Calculated properties

Crystal	Symmetry	System	experiment	Method	Remark	Result
AlGaN (Al content 37.5%)/AlN heterostructure grown on Al<sub>0.375</sub>Ga<sub>0.625</sub>N(0001)	-	-	-	HSE06+SOC	-	conduction band step from Al<sub>0.375</sub>Ga<sub>0.625</sub>N to AlN 0.951 eV; calculated band gap E<sub>g</sub> of Al<sub>0.375</sub>Ga<sub>0.625</sub>N 4.03 eV; calculated band gap E<sub>g</sub> of AlN 5.29 eV
TbRh3B	Pm-3m	-	-	r2SCAN	-	E<sub>f</sub> -0.9 eV atom⁻¹
rhombohedral CuPd<sub>3</sub>Sb<sub>8</sub>	No. 148	-	-	r2SCAN	-	electron occupation of the 5p subshell per antimony atom 3.3; occupied Sb 5p band center relative to the Fermi level -3.15 eV
monoclinic Ag<sub>5</sub>Mg<sub>6</sub>Ge	No. 10	-	-	r2SCAN	-	product of resistivity and electron mean free path along the least favourable axis 15.3 ×10⁻¹⁶ Ω m²
monoclinic AuAgCl<sub>4</sub>	No. 15	chlorine vacancy (V<sub>Cl</sub>), Wyck. 8f, x/a = 0.14, y/b = 0.32, z/c = 0.65	-	r²SCAN+rVV10 with HSE06 band edges	-	(0/-) defect level above the top of the valence band 1.53 eV; (0/-) defect level below the bottom of the conduction band 0.24 eV
tetragonal ordered In<sub>0.75</sub>Ga<sub>0.25</sub>Sb	No. 121	uniaxial strain ε = -1% along [110]	-	r2SCAN	-	average strain perpendicular to the loading direction 0.268 %
monoclinic V<sub>4</sub>MnMgO<sub>12</sub>	No. 5	-	-	r²SCAN+U	-	E<sub>hull</sub> 81 meV/atom; crystal density 3.25 g/cm³
monoclinic Ge<sub>2</sub>TeS<sub>2</sub>	No. 9	at 600 kelvin	-	r²SCAN+rVV10	-	lattice thermal conductivity 0.41 W m-1 K-1; lattice thermal conductivity κ<sub>pure</sub> of isotopically pure material 0.41 W m-1 K-1; lattice thermal conductivity of a polycrystal with 100 nm grains 0.38 W m-1 K-1; phonon thermal diffusivity D<sub>ph</sub> 0.33 mm²/s; C<sub>V</sub>/V 1.25 MJ/(m³ K); mode-heat-capacity-weighted average anharmonic linewidth as a percentage of frequency 7.7
monoclinic Co<sub>7</sub>La<sub>3</sub>B<sub>2</sub>	No. 12	-	-	r2SCAN	-	shear modulus μ 43.0 GPa; Young's modulus of elasticity 114 GPa; lateral contraction ratio ν 0.32; crystal density 8.32 g/cm³; bulk modulus B 102 GPa; universal anisotropic index 0.53
cubic MoNb<sub>2</sub>Ti	No. 225	substitutional tin impurity at the niobium site (Sn<sub>Nb</sub>), 1 of 32 replaced	-	r²SCAN+rVV10	-	substitutional energy -1.0 eV
rhombohedral ordered Ta<sub>1.25</sub>Nb<sub>0.75</sub>O<sub>3</sub>	No. 148	-	-	HSE06	-	calculated smallest direct band-gap energy E<sub>g</sub>,dir 0.92 eV; calculated band gap in the presence of spin-orbit coupling 0.81 eV; crystal density 8.42 g/cm³; energy relative to competing phases 2 meV/atom
CoRu	Pmma	-	-	r2SCAN	-	C11 495 GPa; C12 155 GPa; C13 126 GPa; C22 382 GPa; C23 185 GPa; C33 437 GPa
rhombohedral GaAgTe<sub>2</sub>	No. 160	-	-	r2SCAN	-	near-Fermi-level density of states (DOS, window half-width ≈ 0.2 eV) 0.203 states/eV per atom; avg. Fermi velocity v<sub>F</sub> 3.136 10⁵ m/s
rhombohedral Ga<sub>3</sub>AlCu<sub>2</sub>O<sub>8</sub>	No. 166	-	-	HSE06	-	atomic volume 10 A^3/atom
orthorhombic La<sub>4</sub>SiO<sub>8</sub>	No. 62	lanthanum self-interstitial (La<sub>i</sub>), optimal growth conditions for forming the defect	-	r²SCAN with HSE06 band edges	further charges may be stable	energy of defect formation with the Fermi level at the gap centre 2.88 eV
α-Cd<sub>3</sub>P<sub>2</sub>	No. 137	-	density = 5.6 g/cm³ (300 K, X-ray)	r2SCAN	-	crystal density 5.56 g/cm³; energy relative to competing phases -28 meV/atom; cohesive energy 2.15 eV atom⁻¹